First-principles data

According to rVV10, rhombohedral Sn₂TaS₆ (space group R-3, rhombohedral) has a unit-cell volume (hexagonal axes) of 628.6 Å³ and a number of formula units Z of 3.
According to DFT (r2SCAN), tetragonal AgLaAs₂ (space group P4/nmm, tetragonal) has a unit-cell volume (Z = 2) of 181.4 Å³ and a volume per atom of 22.67 Å³.
According to r²SCAN+rVV10, monoclinic ZnMg₂Se₆ (space group P2₁/c, monoclinic) has a unit-cell volume (18 atoms) of 394.0 Å³ and a volume per atom of 21.89 Å³.
At the PET-MAD-S 1.6 (machine-learned potential) level, trigonal Al₃In₃N₂Sb₄ (space group P3m1, trigonal) shows a unit-cell volume of 300.2 Å³, a number of formula units Z of 1 and a volume per atom of 25.02 Å³.
At the SevenNet-l3i5 (machine-learned potential) level, orthorhombic SnLi₄S₃O (space group Cmc2₁, orthorhombic) shows a unit-cell volume (Z = 4) of 638.4 Å³ and a volume per atom of 17.73 Å³.
According to DFT (LDA), cubic ZrMg₂O₄ (space group Fd-3m, cubic) has a unit-cell volume (56 atoms) of 618.8 Å³.
At the DFT (r2SCAN) level, tetragonal Ga₄Rh₅Ta (space group P4/mmm, tetragonal) shows a unit-cell volume (Z = 1) of 139.1 Å³ and a volume per atom of 13.91 Å³.
At the DFT-PBEsol level, hexagonal Nb (space group P6₃/mmc, hexagonal) shows a unit-cell volume of 219.0 Å³ and a number of atoms in the cell of 12.